Simulation summary

- Sc3TiNiPt (P4/mmm), (1,1) superlattice: TM (remark: doubtful) total magnetic moment per atom 0.0 Bohr magnetons per atom
- LiBa2AlSi2 (Ibam): DFT-r2SCAN total magnetic moment per atom 0.0 Bohr magnetons per atom
- VPd2Ag (P4/mmm): DFT-r2SCAN total magnetic moment per atom 0.0 Bohr magnetons per atom
- Tl2MnSnCl6 (R-3): r²SCAN+rVV10 (remark: not the ground state) total magnetic moment per atom 0.5 Bohr magnetons per atom
- Y3Co4Ga4 (I-43m): DFT-r2SCAN total magnetic moment per atom 0.0 Bohr magnetons per atom
- AgIr2F11 (I4/mcm): DFT-r2SCAN total magnetic moment per atom 0.0 Bohr magnetons per atom
- Cs2CeCl6 (P-3m1): DFT-r2SCAN total magnetic moment per atom 0.0 Bohr magnetons per atom
- Fe (Cmcm): DFT-r2SCAN total magnetic moment per atom 2.8 Bohr magnetons per atom; vs observed: Fe (phase not stated): saturation moment per atom = 2.22 μB (bulk crystalline)
- Fe7Ge4 (Cmcm): DFT-r2SCAN total magnetic moment per atom 1.1 Bohr magnetons per atom
- LaAgO2 (R-3m): DFT-HSE06 total magnetic moment per atom 0.0 Bohr magnetons per atom
- UPt2Sn (P63/mmc), +0.8% biaxial strain parallel to (0001): DFT-r2SCAN total magnetic moment per atom 0.5 Bohr magnetons per atom
- Pd6PtZn (P4/mmm): DFT-r2SCAN total magnetic moment per atom 0.2 Bohr magnetons per atom
- K4La3NpSe8 (R-3m): r²SCAN+rVV10 total magnetic moment per atom 0.2 Bohr magnetons per atom
- Fe2TiO5 (Cc): DFT-HSE06 total magnetic moment per atom 0.0 Bohr magnetons per atom
- CsVSSe2 (P-1): DFT-HSE06 total magnetic moment per atom 0.2 Bohr magnetons per atom
- ScTiGa (P4/nmm): DFT-r2SCAN total magnetic moment per atom 0.3 Bohr magnetons per atom
- RuAl3Co2 (P3m1): DFT-r2SCAN total magnetic moment per atom 0.7 Bohr magnetons per atom
- Ni3Cu (C2/m): DFT-r2SCAN total magnetic moment per atom 0.5 Bohr magnetons per atom
- Mn2V3O8 (C2/m): DFT-HSE06 total magnetic moment per atom 0.0 Bohr magnetons per atom
- Sr4CrMoO8 (C2/m): r²SCAN+U total magnetic moment per atom 0.0 Bohr magnetons per atom
- SnSi3 (P63/mmc): DFT-r2SCAN total magnetic moment per atom 0.0 Bohr magnetons per atom
- NiGa2S4 (C2/m): r²SCANh total magnetic moment per atom 0.0 Bohr magnetons per atom
- BaRuV2O8 (P-3): DFT-r2SCAN total magnetic moment per atom 0.0 Bohr magnetons per atom
- LaY2Sb (Cmcm): r²SCAN+rVV10 total magnetic moment per atom 0.5 Bohr magnetons per atom